r²SCAN+rVV10 run on monoclinic BaAl2SnS6 (C2/c) finished: average electron effective mass = 0.39 m_e
r²SCAN run on Ba7Sr16CdFe16N32 (P1) finished: calculated energy band gap = 0.64 eV
r²SCAN run on tetragonal LiMn10As4Te4 (P-42m) finished: elastic shear modulus = 14 GPa, modulus of elasticity = 35 GPa
r²SCAN run on tetragonal NbCu2 (I4/mmm) finished: ρ = 8.90 g/cm3, cohesive energy E_c = 4.67 eV/atom, electronic DOS g(E_F) = 0.748 per eV per atom